* Mn5Co6Ga (P-3m1): phonons alone in PBEsol, with the spins held in order, at 300 K ρ_ph(300 K) 124.89 uOhm cm, electron mean free path due to electron-phonon scattering at 300 K 2.5 nm